DFT results

| Formula | Symmetry | Case | Functional | Result |
|---|---|---|---|---|
| Nb4AlC2 | Cmcm | - | r²SCAN | convex hull distance ΔE_hull 46 meV/atom; atomization energy per atom 6.91 eV atom⁻¹; total DOS at the Fermi energy 0.41 per eV per atom; γ_band 6.79 mJ/(mol K²); density ρ 7.14 g/cm^3 |
| ScRh4In3 | I4/mmm | - | ab initio molecular dynamics (r²SCAN, at a learned potential's melting point) | latent heat of fusion (AIMD) 282.4 kJ/mol; solid-to-liquid volumetric change at the melting point 12.3 %; volume of the solid at the calculated melting point from ab initio molecular dynamics 17.58 A^3/atom; AIMD liquid density at the calculated melting point 8.42 g/cm^3; AIMD mean atomic diffusivity in the liquid at the calculated Tm 2.2 10⁻⁵ cm²/s; AIMD density of states at the Fermi level of the liquid at the calculated melting point 0.68 per eV and atom |
| Pt2AlCrO8 | Immm | - | r²SCAN | CV,m at 50 K 16 J/(mol K); CV,m at 100 K 61 J/(mol K); CV,m at 200 K 150 J/(mol K); CV,m at 298 K 206 J/(mol K); CV,m at 600 K 270 J/(mol K); CV,m at 1000 K 288 J/(mol K) |
| InAl11O17 | P63/mmc | - | r²SCAN | vibrational entropy at 50 K 26 J/(mol K); vibrational entropy at 100 K 75 J/(mol K); vibrational entropy at 200 K 226 J/(mol K); vibrational entropy at 298 K 386 J/(mol K); vibrational entropy at 600 K 780 J/(mol K); vibrational entropy at 1000 K 1122 J/(mol K) |
| Ti2VPt9 | P4/mmm | - | r²SCAN | convex hull distance ΔE_hull 0.0 meV/atom; atomization energy per atom 6.22 eV atom⁻¹; total DOS at the Fermi energy 0.43 per eV per atom; γ_band 12.2 mJ/(mol K²); density ρ 17.54 g/cm^3; ΔEf with SOC -0.769 eV atom⁻¹ |
| VMoAs4 | Cm | - | r²SCAN | convex hull distance ΔE_hull 0.0 meV/atom; atomization energy per atom 3.98 eV atom⁻¹; total DOS at the Fermi energy 0.27 per eV per atom; γ_band 3.84 mJ/(mol K²); density ρ 7.46 g/cm^3 |
| Hg3AsSe4I | P63mc | - | r²SCAN+rVV10 | vibrational entropy at 50 K 105.3 J/(mol K); vibrational entropy at 100 K 207.9 J/(mol K); vibrational entropy at 200 K 343.8 J/(mol K); vibrational entropy at 298 K 428.4 J/(mol K); vibrational entropy at 600 K 583.2 J/(mol K); vibrational entropy at 1000 K 696.6 J/(mol K) |
| Pd5AlGe | P4/mmm | - | r²SCAN | convex hull distance ΔE_hull 17 meV/atom; atomization energy per atom 4.59 eV atom⁻¹; total DOS at the Fermi energy 0.26 per eV per atom; γ_band 4.27 mJ/(mol K²); density ρ 9.81 g/cm^3 |
| Co2CuIn2 | I4/mmm | -2.4% uniaxial strain along [100] | PBEsol+DMFT | Sommerfeld coefficient γ 85.50 mJ/(mol K²) |
| ordered ZnSn0.5Si0.5N2 | I-4 | element: Sn | harmonic phonons in HSE06 (as a correction to r²SCAN's) | upper-to-lower edge frequency ratio of the lowest phonon band gap (HSE06, 1 if no gap) 1.33; HSE06 zero-point energy 80.7 meV/atom; vibrational entropy at 298 K (HSE06) 66.4 J/(mol K); heat capacity at 298 K in the harmonic approximation (HSE06) 68.8 J/(mol K); Sn phonon band center from HSE06 199 cm⁻¹; HSE06 mean force constant of Sn 404 N/m |
| Co2CrS4 | P-42m | - | PBEsol+DMFT | Sommerfeld coefficient γ 34.489 mJ/(mol K²) |
| Ra5Nb4O15 | P-3m1 | - | r²SCAN, harmonic | edge wavenumber ratio ν_high/ν_low for the first gap in the r2SCAN lattice vibration spectrum (1 in the absence of a gap) 1.07; zero-point energy EZP from r2SCAN phonons 55.9 meV/atom; r2SCAN vibrational entropy at 298 K 602 J/(mol K) |
| Ba2Zn2As3 | C2/m | - | r²SCAN+rVV10 | vibrational entropy at 50 K 39.2 J/(mol K); vibrational entropy at 100 K 112.7 J/(mol K); vibrational entropy at 200 K 217.0 J/(mol K); vibrational entropy at 298 K 283.5 J/(mol K); vibrational entropy at 600 K 403.2 J/(mol K); vibrational entropy at 1000 K 492.1 J/(mol K) |
| MgZn2S3 | Cmc21 | - | r²SCAN, harmonic | edge wavenumber ratio ν_high/ν_low for the first gap in the r2SCAN lattice vibration spectrum (1 in the absence of a gap) 1.15; zero-point energy EZP from r2SCAN phonons 41.7 meV/atom; r2SCAN vibrational entropy at 298 K 168.0 J/(mol K) |
| TaCoP | P21/m | - | r²SCAN | convex hull distance ΔE_hull 40 meV/atom; atomization energy per atom 6.12 eV atom⁻¹; total DOS at the Fermi energy 0.61 per eV per atom; γ_band 4.29 mJ/(mol K²); density ρ 11.97 g/cm^3; ΔEf with SOC -0.758 eV atom⁻¹ |
| Nd3UO6Cl3 | P63/m | - | r²SCAN | CV,m at 50 K 69 J/(mol K); CV,m at 100 K 151 J/(mol K); CV,m at 200 K 238 J/(mol K); CV,m at 298 K 276 J/(mol K); CV,m at 600 K 311 J/(mol K); CV,m at 1000 K 318 J/(mol K) |
| Ni5Cu | P4/mmm | (110)-oriented surface, 5.2 Å film | PBEsol+DMFT | Sommerfeld coefficient γ 202.44 mJ/(mol K²) |
| ordered PdIn0.5Ga2.5 | Immm | - | r²SCAN | convex hull distance ΔE_hull 60 meV/atom; atomization energy per atom 3.39 eV atom⁻¹; total DOS at the Fermi energy 0.33 per eV per atom; γ_band 3.12 mJ/(mol K²); density ρ 8.05 g/cm^3 |
| WMo2Re | P4/mmm | - | PBEsol+DMFT | Sommerfeld coefficient γ 8.468 mJ/(mol K²) |
| La8Sn3Bi3 | C2 | - | r²SCAN+rVV10 | convex hull distance ΔE_hull 5 meV/atom; atomization energy per atom 4.75 eV atom⁻¹; total DOS at the Fermi energy 0.81 per eV per atom; γ_band 26.9 mJ/(mol K²); density ρ 7.35 g/cm^3; ΔEf with SOC -1.033 eV atom⁻¹ |
| Sc3Sb2 | Pnma | - | r²SCAN | convex hull distance ΔE_hull 42 meV/atom; atomization energy per atom 4.40 eV atom⁻¹; total DOS at the Fermi energy 0.68 per eV per atom; γ_band 8.05 mJ/(mol K²); density ρ 5.10 g/cm^3; ΔEf with SOC -0.961 eV atom⁻¹ |
| Cd2UO5 | C2/c | - | r²SCAN | vibrational entropy at 50 K 27.2 J/(mol K); vibrational entropy at 100 K 72.8 J/(mol K); vibrational entropy at 200 K 153.6 J/(mol K); vibrational entropy at 298 K 215.2 J/(mol K); vibrational entropy at 600 K 340.0 J/(mol K); vibrational entropy at 1000 K 439.2 J/(mol K) |
| NiIn2 | Fm-3m | - | PBEsol+DMFT | Sommerfeld coefficient γ 3.486 mJ/(mol K²) |
| Ta2WTi | F-43m | - | PET-OMAD-S (machine-learned potential) | min. optical phonon freq. at Γ (imag. as negative) 88.72 cm⁻¹; average linear thermal expansion coefficient at 300 K 8.111 ×10⁻⁶ K⁻¹; average Grüneisen parameter at 300 K 1.809; Cp(300 K) 97.16 J/(mol K); 298.15 K entropy 157.12 J/(mol K) |